Calculated properties

| Crystal | Symmetry | Case | Method | Result |
|---|---|---|---|---|
| Au₂LiPO₄ | No. 82 | - | r²SCAN+D4 | V/N 12.2 Å³/atom |
| MnPt3 | P63/mmc | - | r²SCAN | real part of the dielectric constant at a wavelength of 633 nm -6.3; Im(ε) at 633 nm 19 |
| Ag₂Zn₃Ga₈ | No. 65 | - | r²SCAN | interband contribution to ε_2 at 0.5 eV 165; interband contribution to ε_2 at 0.75 eV 95; interband contribution to ε_2 at 1 eV 62; interband contribution to ε_2 at 1.25 eV 45; interband contribution to ε_2 at 1.5 eV 45; interband contribution to ε_2 at 2 eV 24 |
| Fr₄HgP₂ | No. 166 | - | r²SCAN | elastic modulus C13 7.12 GPa; elastic modulus C33 29.81 GPa; elastic modulus C44 4.53 GPa; Poisson's ratio (Hill) 0.311; v_L (polycrystal) 1.939 km/s; v_t (polycrystal) 1.015 km/s |
| LaPdSb | No. 186 | - | r²SCAN+rVV10 | Sb 5s orbital occupancy per atom 1.5; normalized first moment of the occupied Sb 5s projected density of states about E_F -10.15 eV; Sb 5p orbital occupancy per atom 3.7; normalized first moment of the occupied Sb 5p projected density of states about E_F -3.22 eV |
| TiRu3 | P63/mmc | - | LDA | near-Fermi-level density of states (DOS, window half-width ≈ 0.2 eV) 1.161 states/eV per atom |
| Li2CrO2 | Immm | - | r²SCAN+U | E above hull 57 meV per atom; mass density 3.24 g/cm³ |
| Li₂CdBr₄ | No. 111 | - | PBEsol | lowest ω_opt(Γ) (< 0 if imaginary) 44.51 1/cm; average high-frequency dielectric constant 3.249; polarization-averaged long-wavelength refractive index 1.802; refractive index difference n_e − n_o 0.007 |
| ordered Ba₀.₁₂₅Sr₀.₁₂₅Ca₀.₇₅ | No. 187 | - | r²SCAN | mean atoms-in-molecules (AIM) charge on Ba 0.55 e; mean atoms-in-molecules (AIM) charge on Sr 0.93 e; mean atoms-in-molecules (AIM) charge on Ca -0.25 e |
| ZrPdAl₅ | No. 123 | - | r²SCAN | g(E_F) 0.36 per eV per atom |
| BiFeWO₆ | No. 33 | - | r²SCAN+U | E_f -1.87 eV per atom |
| Hf₅BN₄ | No. 87 | - | r²SCAN | C16 20.6 GPa |
| CaZn(CO3)2 | R-3 | interstitial H, in the growth that favours it most | r²SCAN with HSE06 band edges | formation energy with the Fermi level at midgap 1.69 eV |
| La₂CoAg | No. 11 | (010) facet, 4.5 Å film | r²SCAN | mean NN distance 2.504 Å; z_max − z_min of the slab's atomic positions 2.615 Å; shortest interatomic distance 2.251 Å |
| ordered In₀.₅Ga₀.₅N | No. 115 | at 20 GPa | PBEsol | V/N 12.0 Å³/atom |
| Yb₂Co₃Ga₉ | No. 63 | - | r²SCAN | g(E_F) 0.64 per eV per atom |